First-principles data

According to r²SCAN, IrTi₂ [I4/mmm] has a mean Bader charge on titanium atoms of 0.98 e and a mean Bader charge on iridium atoms of -1.81 e.
According to r²SCAN, Ga₂Be₃Nb₃ [Cmcm] has a mean Bader charge on niobium atoms of 0.65 e, a mean Bader charge on beryllium atoms of 0.67 e and a mean Bader charge on gallium atoms of -1.66 e.
At the r²SCAN level, TiGeSi [Cmcm] shows a mean Bader charge on titanium atoms of 1.28 e, a mean Bader charge on germanium atoms of -0.77 e and a mean Bader charge on silicon atoms of -0.51 e.
At the r²SCAN+U level, CuHo₂B₄O₁₀ [P2₁/c] shows a mean Bader charge on holmium atoms of 2.26 e, a mean Bader charge on copper atoms of 1.23 e, a mean Bader charge on boron atoms of 2.43 e and a mean Bader charge on oxygen atoms of -1.55 e.
At the r²SCAN level, Al₁₆Rh₇Sc₆ [Fm-3m] shows a mean Bader charge on scandium atoms of 1.43 e, a mean Bader charge on rhodium atoms of -4.37 e and a mean Bader charge on aluminum atoms of 1.38 e.
According to r²SCAN, Y₃NaSiS₇ [P6₃] has a mean Bader charge on sodium atoms of 0.81 e, a mean Bader charge on yttrium atoms of 2.06 e, a mean Bader charge on silicon atoms of 2.71 e and a mean Bader charge on sulfur atoms of -1.38 e.
According to r²SCAN+rVV10, TlNaCs₂Cl₄ [P2/m] has a mean Bader charge on cesium atoms of 0.85 e, a mean Bader charge on sodium atoms of 0.90 e, a mean Bader charge on thallium atoms of 0.71 e and a mean Bader charge on chlorine atoms of -0.83 e.
According to r²SCAN, CaPdAg4 [F-43m] has a mean Bader charge on calcium atoms of 1.43 e, a mean Bader charge on palladium atoms of -0.54 e and a mean Bader charge on silver atoms of -0.22 e.
According to r²SCAN, GaCu₅Sc₆ [Cmmm] has a mean Bader charge on scandium atoms of 1.49 e, a mean Bader charge on copper atoms of -1.48 e and a mean Bader charge on gallium atoms of -1.55 e.
According to r²SCAN, LuNpPO [Pmc21] has a mean Bader charge on lutetium atoms of 1.70 e, a mean Bader charge on neptunium atoms of 1.57 e, a mean Bader charge on phosphorus atoms of -1.80 e and a mean Bader charge on oxygen atoms of -1.47 e.
At the r²SCAN+rVV10 level, Np₂H₂I₃Cl [P3m1] shows a mean Bader charge on neptunium atoms of 1.81 e, a mean Bader charge on hydrogen atoms of -0.60 e, a mean Bader charge on iodine atoms of -0.57 e and a mean Bader charge on chlorine atoms of -0.71 e.
At the r²SCAN level, RhGa2 [Pnma] shows a mean Bader charge on rhodium atoms of -0.82 e and a mean Bader charge on gallium atoms of 0.41 e.
At the r²SCAN level, Fe₈W₃Ti [P3m1] shows a mean Bader charge on titanium atoms of 1.43 e, a mean Bader charge on tungsten atoms of 0.10 e and a mean Bader charge on iron atoms of -0.22 e.
At the r²SCAN level, Fe₂₅La₂P₁₂ [Pbam] shows a mean Bader charge on lanthanum atoms of 1.52 e, a mean Bader charge on iron atoms of 0.33 e and a mean Bader charge on phosphorus atoms of -0.95 e.
At the r²SCAN level, Pt7Ag3 [Amm2] shows a mean Bader charge on platinum atoms of -0.12 e and a mean Bader charge on silver atoms of 0.27 e.
According to r²SCAN, Rh₂BaSb₂ [P4/nmm] has a mean Bader charge on barium atoms of 1.27 e, a mean Bader charge on rhodium atoms of -0.68 e and a mean Bader charge on antimony atoms of 0.05 e.
According to r²SCAN, Rh₂VNb [P4/mmm] has a mean Bader charge on niobium atoms of 1.15 e, a mean Bader charge on vanadium atoms of 1.00 e and a mean Bader charge on rhodium atoms of -1.07 e.
According to r²SCAN+rVV10, SnThTl₂S₄ [P2/m] has a mean Bader charge on thallium atoms of 0.60 e, a mean Bader charge on thorium atoms of 2.32 e, a mean Bader charge on tin atoms of 1.09 e and a mean Bader charge on sulfur atoms of -1.15 e.
At the r²SCAN+rVV10 level, C₁₄H₁₅ClO₂ [P2₁] shows a mean Bader charge on carbon atoms of 0.10 e, a mean Bader charge on hydrogen atoms of 0.08 e, a mean Bader charge on oxygen atoms of -1.21 e and a mean Bader charge on chlorine atoms of -0.26 e.
At the r²SCAN level, SrPd5P3 [Cmcm] shows a mean Bader charge on strontium atoms of 1.47 e, a mean Bader charge on palladium atoms of -0.13 e and a mean Bader charge on phosphorus atoms of -0.28 e.
At the r²SCAN level, InMgY₂ [Fm-3m] shows a mean Bader charge on yttrium atoms of 1.25 e, a mean Bader charge on magnesium atoms of -0.05 e and a mean Bader charge on indium atoms of -2.45 e.
According to r²SCAN, In₅Hf₆Sb [Cmmm] has a mean Bader charge on hafnium atoms of 0.82 e, a mean Bader charge on indium atoms of -0.75 e and a mean Bader charge on antimony atoms of -1.17 e.
At the r²SCAN level, IrNi₅Zr₂ [Pbam] shows a mean Bader charge on zirconium atoms of 1.63 e, a mean Bader charge on nickel atoms of -0.42 e and a mean Bader charge on iridium atoms of -1.15 e.
According to r²SCAN+rVV10, RuMgLa₂ [Cmcm] has a mean Bader charge on lanthanum atoms of 0.99 e, a mean Bader charge on magnesium atoms of 0.14 e and a mean Bader charge on ruthenium atoms of -2.13 e.